{"formula": "Sc3RhGa2", "sg": "#123", "xc": "DFT (PBEsol)", "unit-cell volume (6 atoms) [Å³]": 105.0}
{"formula": "LaNiGa3", "sg": "#107", "xc": "DFT (r2SCAN)", "unit cell volume (10 atoms) [Å³]": 186.9}
{"formula": "Zr4SnC2Se", "sg": "#187", "xc": "MS1", "cell volume V (8 atoms) [Å³]": 137.8}
{"formula": "Ti4TaAl3", "sg": "#123", "xc": "DFT (r2SCAN)", "unit cell volume (Z = 1) [Å³]": 131.3}
{"formula": "Sr2S3", "sg": "I41md", "xc": "PET-OMat-S+D3(BJ) (machine-learned potential)", "volume of the unit cell (20 atoms) [Å³]": 487.0}
{"formula": "KPb2MgZnV3O12", "sg": "I41/a", "xc": "r²SCAN+U", "cell volume [Å³]": 2123, "number of formula units Z": 8}
{"formula": "Sr2AgO2I", "sg": "#166", "xc": "DFT (r2SCAN)", "unit cell volume (hexagonal axes, 18 atoms) [Å³]": 449.2}
{"formula": "AgCuSn", "sg": "#139", "xc": "DFT (PBEsol)", "unit-cell volume (Z = 4) [Å³]": 214.0, "volume per atom [Å³]": 17.83}
{"formula": "AgCu2Al3", "sg": "#123", "xc": "DFT (PBEsol)", "unit cell volume (6 atoms) [Å³]": 84.55, "volume per atom [Å³]": 14.09}
{"formula": "Ti3MoCu3", "sg": "#160", "xc": "DFT (PBEsol)", "unit cell volume (hexagonal axes, Z = 3) [Å³]": 299.5, "volume per atom [Å³]": 14.26}
{"formula": "Ta2NbMoS8", "sg": "#25", "xc": "r²SCAN+rVV10", "conventional cell volume (Z = 1) [Å³]": 231.9}
{"formula": "LuZrN2", "sg": "Pmma", "xc": "DFT (r2SCAN)", "volume of the unit cell [Å³]": 301.7, "number of atoms in the cell": 24, "volume per atom [Å³]": 12.57}
{"formula": "Co2GaAl", "sg": "Fm-3m", "xc": "DFT (r2SCAN)", "unit cell volume [Å³]": 184.3, "number of formula units Z": 4, "volume per atom [Å³]": 11.52}
{"formula": "PtZn2Ge", "sg": "P63/mmc", "xc": "BEEF-vdW", "unit cell volume (Z = 2) [Å³]": 134.6}
{"formula": "GaCrMoTe4", "sg": "R3m", "xc": "r²SCAN+rVV10", "cell volume (hexagonal axes, Z = 12) [Å³]": 2130, "volume per atom [Å³]": 25.36}
{"formula": "PbSi4C4Sn", "sg": "#156", "xc": "PET-OMat-S (machine-learned potential)", "volume of the unit cell [Å³]": 151.5, "number of formula units Z": 1}
{"formula": "Pb2AlTaO6", "sg": "#225", "xc": "DFT (r2SCAN)", "volume of the unit cell (40 atoms) [Å³]": 483.0}
{"formula": "SbF3", "sg": "Ama2", "xc": "r²SCAN+rVV10", "conventional cell volume (16 atoms) [Å³]": 248.3}
{"formula": "HfSnO4", "sg": "Pmn21", "xc": "CHGNet 0.3.0 (machine-learned potential)", "unit cell volume [Å³]": 152.0, "number of formula units Z": 2}
{"formula": "LaAu3Ge", "sg": "Cm", "xc": "PET-OMat-S (machine-learned potential)", "cell volume (Z = 2) [Å³]": 219.3}
{"formula": "InSc2N3", "sg": "#164", "xc": "DFT (PBE)", "cell volume V (Z = 1) [Å³]": 72.21, "volume per atom [Å³]": 12.03}
{"formula": "Mo2Cr", "sg": "#139", "xc": "DFT (PBE)", "volume of the unit cell (6 atoms) [Å³]": 86.63}
{"formula": "CeNi2GaAs", "sg": "I4mm", "xc": "DFT (PBEsol)", "unit cell volume (Z = 2) [Å³]": 160.4}
{"formula": "Cs2PdHgBr6", "sg": "I4/mmm", "xc": "PET-OMat-S (machine-learned potential)", "cell volume V (20 atoms) [Å³]": 735.6}